DFT results

Task: estimate the r²SCAN result for Sc3PTe (space group P21/m).
Answer: modulus of rigidity (G) 45.0 GPa, E-modulus 114 GPa, ν 0.26, density ρ 4.47 g/cm^3, modulus of hydrostatic compression 79.5 GPa and universal anisotropy factor A_U 0.29

Q: What does r²SCAN give for E-phase TiNiSi?
A: The modulus of rigidity (G) is 115 GPa and the E-modulus is 286 GPa.

Task: estimate the r²SCAN result for orthorhombic MgTi₄N₅ (space group Immm, no. 71).
Answer: modulus of rigidity (G) 201 GPa and E-modulus 482 GPa

Q: What does r²SCAN give for trigonal BiGaAsO₆ (space group P3̄1c, no. 163)?
A: The modulus of rigidity (G) is 88.3 GPa, the E-modulus is 225 GPa, the ν is 0.28, the density ρ is 7.27 g/cm^3, the modulus of hydrostatic compression is 164 GPa and the universal anisotropy factor A_U is 0.39.

Task: estimate the r²SCAN result for Ca2Rh2Zn3 (space group C2/m).
Answer: modulus of rigidity (G) 29.6 GPa, E-modulus 77.0 GPa, ν 0.30, density ρ 5.98 g/cm^3, modulus of hydrostatic compression 60.7 GPa and universal anisotropy factor A_U 1.1

Task: estimate the r2SCAN+rVV10 result for tetragonal Cu₂CrS₄ (space group P4̄2m, no. 111).
Answer: modulus of rigidity (G) 18.5 GPa, E-modulus 46.7 GPa, ν 0.26, density ρ 3.67 g/cm^3, modulus of hydrostatic compression 27.0 GPa and universal anisotropy factor A_U 3.7

Task: estimate the r²SCAN result for tetragonal HfZrRhZn (space group P4mm, no. 99).
Answer: modulus of rigidity (G) 40.8 GPa, E-modulus 112 GPa, ν 0.37, density ρ 10.2 g/cm^3, modulus of hydrostatic compression 143 GPa and universal anisotropy factor A_U 0.32

Task: estimate the r²SCAN result for tetragonal SrO₂ (space group I4/mmm, no. 139).
Answer: modulus of rigidity (G) 48.8 GPa, E-modulus 123 GPa, ν 0.26, density ρ 4.76 g/cm^3, modulus of hydrostatic compression 85.0 GPa and universal anisotropy factor A_U 0.41
When it is measured, the density is 4.7 g/cm³ (tetragonal).

Q: What does r²SCAN give for rhombohedral Li(O₂)₄ (space group R3̄m, no. 166)?
A: The modulus of rigidity (G) is 11.2 GPa, the E-modulus is 28.2 GPa, the ν is 0.26, the density ρ is 2.05 g/cm^3, the modulus of hydrostatic compression is 19.0 GPa and the universal anisotropy factor A_U is 0.36.

Q: What does r²SCAN give for monoclinic Fe₈Co₃ (space group C2/m, no. 12)?
A: The modulus of rigidity (G) is 106 GPa and the E-modulus is 269 GPa.

Q: What does r²SCAN give for orthorhombic Cu₃TaTe₂S₂ (space group Cmm2, no. 35)?
A: The modulus of rigidity (G) is 25.5 GPa, the E-modulus is 62.9 GPa, the ν is 0.23, the density ρ is 6.09 g/cm^3, the modulus of hydrostatic compression is 38.7 GPa and the universal anisotropy factor A_U is 0.27.

Task: estimate the r2SCAN+rVV10 result for triclinic YPSe₂S₂ (space group P1̄, no. 2).
Answer: modulus of rigidity (G) 12.4 GPa, E-modulus 31.7 GPa, ν 0.28, density ρ 3.82 g/cm^3, modulus of hydrostatic compression 20.3 GPa and universal anisotropy factor A_U 2.5

Task: estimate the r2SCAN+U result for chrysoberyl-type BeCr₂O₄.
Answer: modulus of rigidity (G) 127 GPa and E-modulus 321 GPa

Q: What does r2SCAN+rVV10 give for tetragonal GaAlSb₂ (space group P4̄m2, no. 115)?
A: The modulus of rigidity (G) is 33.4 GPa, the E-modulus is 83.6 GPa, the ν is 0.25, the density ρ is 4.90 g/cm^3, the modulus of hydrostatic compression is 56.6 GPa and the universal anisotropy factor A_U is 0.44.

Task: estimate the r²SCAN result for hexagonal Nb₂SiC (space group P6₃/mmc, no. 194).
Answer: modulus of rigidity (G) 118 GPa and E-modulus 299 GPa

Q: What does r²SCAN give for orthorhombic LaNi (space group Cmcm, no. 63)?
A: The modulus of rigidity (G) is 13.0 GPa, the E-modulus is 36.1 GPa, the ν is 0.39, the density ρ is 7.21 g/cm^3, the modulus of hydrostatic compression is 51.7 GPa and the universal anisotropy factor A_U is 1.7.

Q: What does r²SCAN give for In5S5Br (space group Pmn21)?
A: The modulus of rigidity (G) is 19.0 GPa, the E-modulus is 48.7 GPa, the ν is 0.28, the density ρ is 4.94 g/cm^3, the modulus of hydrostatic compression is 35.3 GPa and the universal anisotropy factor A_U is 0.73.

Q: What does r²SCAN give for tetragonal La₂Ag₄ZnAl₃ (space group P4̄m2, no. 115)?
A: The modulus of rigidity (G) is 23.5 GPa, the E-modulus is 64.1 GPa, the ν is 0.37, the density ρ is 6.67 g/cm^3, the modulus of hydrostatic compression is 80.4 GPa and the universal anisotropy factor A_U is 1.6.

Task: estimate the r²SCAN result for cubic LiPtGa₂ (space group Fm3̄m, no. 225).
Answer: modulus of rigidity (G) 33.7 GPa, E-modulus 92.5 GPa, ν 0.37, density ρ 9.98 g/cm^3, modulus of hydrostatic compression 121 GPa and universal anisotropy factor A_U 5.7

Q: What does r2SCAN+rVV10 give for monoclinic Rb₂C₆O₄Br₂·2H₂O (space group P2₁/c, no. 14)?
A: The modulus of rigidity (G) is 11.0 GPa, the E-modulus is 28.3 GPa, the ν is 0.29, the density ρ is 3.05 g/cm^3, the modulus of hydrostatic compression is 20.0 GPa and the universal anisotropy factor A_U is 0.98.

Q: What does r²SCAN give for orthorhombic CsB₅O₈ (space group Pnma, no. 62)?
A: The modulus of rigidity (G) is 39.3 GPa, the E-modulus is 93.7 GPa, the ν is 0.19, the density ρ is 3.27 g/cm^3, the modulus of hydrostatic compression is 33.8 GPa and the universal anisotropy factor A_U is 3.8.

Task: estimate the r²SCAN result for monoclinic Ca₂PtSi₂ (space group C2/m, no. 12).
Answer: modulus of rigidity (G) 44.0 GPa, E-modulus 110 GPa, ν 0.25, density ρ 5.32 g/cm^3, modulus of hydrostatic compression 73.5 GPa and universal anisotropy factor A_U 0.45

Q: What does r²SCAN give for trigonal Ba₃HfSn₂O₉ (space group P3̄m1, no. 164)?
A: The modulus of rigidity (G) is 103 GPa, the E-modulus is 256 GPa, the ν is 0.24, the density ρ is 7.55 g/cm^3, the modulus of hydrostatic compression is 163 GPa and the universal anisotropy factor A_U is 0.00.

Task: estimate the r²SCAN result for orthorhombic Nb₂CoRh₅ (space group Amm2, no. 38).
Answer: modulus of rigidity (G) 123 GPa, E-modulus 317 GPa, ν 0.29, density ρ 11.1 g/cm^3, modulus of hydrostatic compression 255 GPa and universal anisotropy factor A_U 0.11